{"compound": "Ag2CuVTe4", "space_group": "P-42m, No. 111", "method": "the RPA on formation and cohesion (on r2SCAN's orbitals)", "formation energy by the RPA [eV per atom]": -0.197}
{"compound": "Cu3VO4 (copper(I) orthovanadate)", "space_group": "C2/c, No. 15", "method": "the RPA on formation and cohesion (on r2SCAN's orbitals)", "formation energy by the RPA [eV per atom]": -1.30}
{"compound": "CuCdVO4", "space_group": "Cmcm", "method": "the RPA on formation and cohesion (on r2SCAN's orbitals)", "formation energy by the RPA [eV per atom]": -1.69}